First-principles data

| Compound | Space group | System | Method | Remark | Result |
|---|---|---|---|---|---|
| Sc$_6$Ga$_2$Al | P$\bar{6}$2m | - | r2SCAN | - | distance to the convex hull 46 meV per atom; atomisation energy per atom 4.16 eV per atom; electronic DOS g(E$_F$) 0.51 per eV per atom; bare Sommerfeld coefficient 10.89 mJ/(mol K²); density 3.78 g/cm^3 |
| compound Cu$_6$Sn$_5$ | - | - | r2SCAN | - | relative formation volume ΔV$_f$/V$_{elements}$ -5.93 %; heat of formation -40.8 kJ/mol; E(compound) − E(competing phases) 9.1 kJ/mol; elastic modulus (E) 119 GPa; B 94 GPa; shear modulus (μ) 46 GPa |
| Ca$_{12}$Cu$_6$Ga | Im$\bar{3}$ | - | r2SCAN | - | distance to the convex hull 60 meV per atom; atomisation energy per atom 2.78 eV per atom; electronic DOS g(E$_F$) 0.76 per eV per atom; bare Sommerfeld coefficient 34.2 mJ/(mol K²); density 2.91 g/cm^3 |
| amorphous Si$_{0.65}$Al$_{0.3}$Y$_{0.05}$O$_x$N$_y$ (N/(N+O) = 0.55) | - | - | r²SCAN+rVV10 | a learned potential made the glass | phonon entropy at 300 K 1.47 k_B per atom; zero-point energy (ZPE) 102 meV per atom |
| Fe$_3$MnCo$_2$ | Cmmm | - | PBEsol+DMFT | - | electronic specific-heat coefficient γ 45.054 mJ/(mol K²) |
| CsZnAmTe$_3$ | Cmcm | - | r²SCAN+rVV10 | - | distance to the convex hull 2 meV per atom; atomisation energy per atom 3.26 eV per atom; electronic DOS g(E$_F$) 0.41 per eV per atom; bare Sommerfeld coefficient 5.76 mJ/(mol K²); density 6.23 g/cm^3; spin-orbit-corrected formation energy per atom -1.166 eV per atom |
| LaYC$_4$ | C2/m | - | r2SCAN | - | distance to the convex hull 38 meV per atom; atomisation energy per atom 6.75 eV per atom; electronic DOS g(E$_F$) 0.29 per eV per atom; bare Sommerfeld coefficient 4.14 mJ/(mol K²); density 4.94 g/cm^3 |
| HfLiNi | I4mm | - | PBEsol+DMFT | - | electronic specific-heat coefficient γ 3.324 mJ/(mol K²) |
| Ca$_2$Pd$_4$GeSb$_3$ | P$\bar{4}$m2 | - | r2SCAN | - | distance to the convex hull 45 meV per atom; atomisation energy per atom 3.94 eV per atom; electronic DOS g(E$_F$) 0.50 per eV per atom; bare Sommerfeld coefficient 11.8 mJ/(mol K²); density 7.24 g/cm^3; spin-orbit-corrected formation energy per atom -0.730 eV per atom |
| MgRh$_2$Zn$_2$ | C2/m | - | r2SCAN | - | distance to the convex hull 93 meV per atom; atomisation energy per atom 3.48 eV per atom; electronic DOS g(E$_F$) 0.46 per eV per atom; bare Sommerfeld coefficient 5.45 mJ/(mol K²); density 8.41 g/cm^3 |
| amorphous Hf$_{0.76}$Si$_{0.17}$Al$_{0.07}$O$_{1.965}$ | - | - | r²SCAN+rVV10 | a learned potential made the glass | phonon entropy at 300 K 2.29 k_B per atom; zero-point energy (ZPE) 75.2 meV per atom |
| CsIrV2O8 | P-3 | - | r2SCAN | - | distance to the convex hull 54 meV per atom; atomisation energy per atom 5.31 eV per atom; electronic DOS g(E$_F$) 0.14 per eV per atom; bare Sommerfeld coefficient 3.8 mJ/(mol K²); density 4.37 g/cm^3; spin-orbit-corrected formation energy per atom -2.006 eV per atom |
| VNiAl | P4mm | double counting: fixed, bands: pbesol, kelvin: 600 | PBEsol+DMFT at 600 K with a fixed double counting | - | magnetic-ion contribution to the states at the poorer edge of the DMFT gap (0 if there is no gap or a wide band sets it) 0.00 %; electronic heat capacity coefficient by DMFT 14.58 mJ/(mol K²) |
| Y$_2$AgAu$_3$Zn$_4$ | P$\bar{4}$m2 | - | r2SCAN | - | distance to the convex hull 45 meV per atom; atomisation energy per atom 3.23 eV per atom; electronic DOS g(E$_F$) 0.46 per eV per atom; bare Sommerfeld coefficient 10.8 mJ/(mol K²); density 9.83 g/cm^3; spin-orbit-corrected formation energy per atom -0.526 eV per atom |
| Nb3Rh | Pm-3n | - | PET-OMAD-S (machine-learned potential) | - | lowest optical phonon frequency at Γ (imaginary shown as negative) 107.7 cm-1; mean linear thermal expansivity at 300 K 7.416 10⁻⁶/K; average Grüneisen parameter at 300 K 1.703; C$_P$(T = 300 K) 97.04 J/(mol K); entropy at 298.15 K 145.52 J/(mol K) |
| Li$_3$Pd$_4$Ge | I4/mmm | - | r2SCAN | - | distance to the convex hull 0.0 meV per atom; atomisation energy per atom 3.67 eV per atom; electronic DOS g(E$_F$) 0.28 per eV per atom; bare Sommerfeld coefficient 5.36 mJ/(mol K²); density 8.18 g/cm^3 |
| La$_3$FeSn$_3$ | C2/m | - | r2SCAN | - | distance to the convex hull 105 meV per atom; atomisation energy per atom 4.43 eV per atom; electronic DOS g(E$_F$) 0.47 per eV per atom; bare Sommerfeld coefficient 7.70 mJ/(mol K²); density 6.75 g/cm^3; spin-orbit-corrected formation energy per atom -0.687 eV per atom |
| Y3Pd4Zn7 | C2/m | - | r2SCAN | - | distance to the convex hull 26 meV per atom; atomisation energy per atom 3.42 eV per atom; electronic DOS g(E$_F$) 0.45 per eV per atom; bare Sommerfeld coefficient 14.8 mJ/(mol K²); density 7.72 g/cm^3 |
| Ni$_2$In with 2 of 16 Ni atoms replaced by Cu and 2 of 8 In atoms by Sb | - | - | r2SCAN | - | relative formation volume ΔV$_f$/V$_{elements}$ -16.15 %; heat of formation -0.0595 eV/atom; E(compound) − E(competing phases) 0.0942 eV/atom |
| ZnMoF$_6$ | R$\bar{3}$ | - | r²SCAN+U | - | heat capacity at constant volume (50 K) 36.8 J/(mol K); heat capacity at constant volume (100 K) 89.6 J/(mol K); heat capacity at constant volume (200 K) 145.6 J/(mol K); heat capacity at constant volume (298 K) 169.6 J/(mol K); heat capacity at constant volume (600 K) 190.4 J/(mol K); heat capacity at constant volume (1000 K) 196.0 J/(mol K) |
| Ca3AgAl3Ge2 | P-62m | - | r2SCAN | - | distance to the convex hull 0.0 meV per atom; atomisation energy per atom 3.62 eV per atom; electronic DOS g(E$_F$) 0.16 per eV per atom; bare Sommerfeld coefficient 3.51 mJ/(mol K²); density 4.00 g/cm^3 |
| Hf$_4$Co$_3$Rh | R$\bar{3}$m | - | r2SCAN | - | distance to the convex hull 19 meV per atom; atomisation energy per atom 6.16 eV per atom; electronic DOS g(E$_F$) 0.41 per eV per atom; bare Sommerfeld coefficient 7.68 mJ/(mol K²); density 12.64 g/cm^3; spin-orbit-corrected formation energy per atom -0.537 eV per atom |
| Sc$_5$CoAl$_4$ | P4/mmm | - | r2SCAN | - | distance to the convex hull 3 meV per atom; atomisation energy per atom 4.38 eV per atom; electronic DOS g(E$_F$) 0.37 per eV per atom; bare Sommerfeld coefficient 8.7 mJ/(mol K²); density 3.51 g/cm^3 |
| La$_2$Cu$_5$Ga | Cmcm | - | r2SCAN | - | distance to the convex hull 54 meV per atom; atomisation energy per atom 4.00 eV per atom; electronic DOS g(E$_F$) 0.67 per eV per atom; bare Sommerfeld coefficient 12.64 mJ/(mol K²); density 7.38 g/cm^3 |